{"compound": "Fe2Mn2O5", "space_group": "Cmcm, #63", "method": "r²SCAN+U", "net magnetization [μ_B/atom]": 0.0}
{"compound": "HgRb2Te2", "space_group": "Ibam, #72", "method": "r²SCAN+rVV10", "net magnetization [μ_B/atom]": 0.0}
{"compound": "Ni9Co3Na2Ge4As3", "space_group": "P-6, #174", "method": "DFT-PBEsol", "net magnetization [μ_B/atom]": 0.0}
{"compound": "Lu2ScBi3", "space_group": "P63/mcm", "method": "DFT-r2SCAN", "net magnetization [μ_B/atom]": 0.0}
{"compound": "Mn3CsO6", "space_group": "C2/m, #12", "method": "r²SCAN+U+rVV10", "net magnetization [μ_B/atom]": 0.0}
{"compound": "CaEuTh2P4", "space_group": "R-3m", "method": "DFT-r2SCAN", "remark": "the magnetic order is undecided", "net magnetization [μ_B/atom]": 0.0}
{"compound": "GaBaSi", "space_group": "P63/mmc, #194", "method": "r²SCAN+rVV10", "net magnetization [μ_B/atom]": 0.0}
{"compound": "Ba2PdO2Cl2", "space_group": "I4/mmm", "method": "DFT-HSE06", "net magnetization [μ_B/atom]": 0.0}
{"compound": "AuMgCsSe2", "space_group": "Cccm, #66", "method": "DFT-r2SCAN", "net magnetization [μ_B/atom]": 0.0}
{"compound": "LaNaS2", "space_group": "P4/mmm, #123", "method": "DFT-HSE06", "net magnetization [μ_B/atom]": 0.0}
{"compound": "CaIr3BeB", "space_group": "P-6m2", "method": "DFT-r2SCAN", "net magnetization [μ_B/atom]": 0.0}
{"compound": "LaAgH2", "space_group": "Cmcm", "method": "DFT-r2SCAN", "net magnetization [μ_B/atom]": 0.0}
{"compound": "La2GeBr2", "space_group": "P-3m1, #164", "method": "DFT-PBE", "net magnetization [μ_B/atom]": 0.0}
{"compound": "TiMn2Pt3Sb3", "space_group": "Imm2", "method": "DFT-r2SCAN", "net magnetization [μ_B/atom]": 1.0}
{"compound": "PbAgLu", "space_group": "P-62m, #189", "method": "DFT-r2SCAN", "net magnetization [μ_B/atom]": 0.0}
{"compound": "TlSb2", "space_group": "Imma, #74", "method": "DFT-r2SCAN", "net magnetization [μ_B/atom]": 0.0}